Computed values

[r²SCAN+rVV10] Ta2PdTe5 in Cmcm: V/N = 27.6 Å³/atom
[r2SCAN] AlMn8V3 in P3m1: plasma frequency ω_p = 1.96 eV, rms Fermi velocity ⟨v_F²⟩^(1/2) = 1.55 ×10⁵ m/s, product of resistivity and mean free path = 26.5 ×10⁻¹⁶ Ω m², plasma frequency along the direction where it is lowest = 1.34 eV, largest intraband plasma frequency = 2.20 eV, resistivity–mean free path product along the best axis = 22.2 ×10⁻¹⁶ Ω m²
[r2SCAN] MgZrFe4 in F-43m: DOS at the Fermi level = 1.10 per eV per atom
[r²SCAN+rVV10] Pd3AuBi8 in R-3: magnetic moment per atom = 0.00 μ_B/atom
[rVV10] TiN3Cl3 in P-1, O-on-Cl substitution (O_Cl) (site 3 of 3), x_O = 8.33%: computed largest gap near E_F = 1.590 eV, computed energy gap between occupied and unoccupied states = 0.527 eV
[r2SCAN] Sr4Cu3In in Pmm2: main component V_zz of the EFG tensor at In = 6.24 ×10²¹ V/m², asymmetry parameter of the electric field gradient at In = 0.09, absolute value of the nuclear quadrupole coupling constant of indium = 116 MHz, max. NQR freq. (In) = 19.4 MHz
[HSE06] Co2La4Mg3(110) slab in P2/m, film 6.6 angstroms in thickness: computed band gap E_g = 0.00 eV
[HSE06] Cu2GeSe1.467S1.533 in Imm2, substitutionally disordered alloy: separation between the VBM and the conduction-band edge close to wave vector (0, 0.97, 0.12) = 0.55 eV, separation between the VBM and the conduction-band edge close to wave vector (0, 0.42, 0.02) = 0.62 eV, separation between the VBM and the conduction-band edge close to wave vector (0, 0.76, 0) = 0.64 eV
[r²SCAN with HSE06 band edges] Ba2Ge in Pnma, interstitial Li, in the growth that favours it most: E_f(q = +1, E_F = E_VBM) = 0.33 eV, E_f(q = 0, E_F = E_VBM) = 0.64 eV
[r2SCAN] Zr3Sb4 in I4/mmm, Nb-on-Zr substitution (Nb_Zr) (14-fold site), 1/15 substitution: ΔE_sub = 1.66 eV
[r²SCAN+rVV10] AuLa6As5 in C2/m: single-crystal elastic constant C44 = 49.7 GPa, single-crystal elastic constant C55 = 49.8 GPa, single-crystal elastic constant C66 = 35.5 GPa, single-crystal elastic constant C15 = -18.3 GPa, single-crystal elastic constant C25 = 19.1 GPa, single-crystal elastic constant C35 = 0.3 GPa
[r2SCAN] IrF3 in R-3c, temperature: 600 K: median phonon MFP for thermal transport = 27 nm, median speed of heat-carrying phonons = 3.1 km/s, median τ_ph (heat carriers) = 8.0 ps
[HSE06] BiSb3Se6 in P21/m, interstitial H atom (H_i): trap level E_t − E_v (+/−) = 0.60 eV, trap depth E_c − E_t (+/−) = 0.23 eV
[r²SCAN+U] NiPtTaO6 in P42nm: Bader volume averaged over Ni sites = 8.6 Å³, Bader volume averaged over Pt sites = 11.7 Å³, Bader volume averaged over Ta sites = 9.1 Å³, Bader volume averaged over O sites = 11.6 Å³
[r²SCAN0] In2Ga4P5Sb in Cm, neutral In vacancy (next to 4 P), 36-atom cell (remark: doubtful): total spin magnetic moment of the cell = 1 μB
[r²SCAN+rVV10] Pca21 ZrO2(110) on Pna21 BeSiN2(010): work of separation per unit area = 2.28 J/m², smallest cross-interface atomic separation = 1.63 Å, interface dipole = -2.18 eV